DFT results

We ran SCAN on RhRuHf2 (Fm-3m) and found that its cell volume (16 atoms) is 265.1 Å³.
When CdLiKTe2 (I-4m2) is calculated with r2SCAN meta-GGA, the conventional cell volume (Z = 2) is 315.4 Å³ and the volume per atom is 31.54 Å³.
When TiGe2 (I4/mmm) is calculated with DFT (PBE), the cell volume is 98.56 Å³, the number of atoms in the cell is 6 and the volume per atom is 16.43 Å³.
When Te2O3F2 (P-1) is calculated with r²SCAN+rVV10, the unit cell volume is 198.4 Å³ and the number of atoms in the cell is 14.
We ran HSE06 hybrid DFT on cubic Rb3Bi (Fm-3m) and found that its unit cell volume (16 atoms) is 739.9 Å³ and its volume per atom is 46.24 Å³.
We ran HSE06 hybrid DFT on Ni5In3 (Cmmm) and found that its unit cell volume (16 atoms) is 223.0 Å³.
When CdBe4SSe4 (R3m) is calculated with PET-OMat-S (machine-learned potential), the cell volume (hexagonal axes) is 566.5 Å³ and the number of atoms in the cell is 30.
When Zn3Ir (I4/mmm) is calculated with PET-OMAD-S (machine-learned potential), the cell volume is 107.8 Å³ and the number of formula units Z is 2.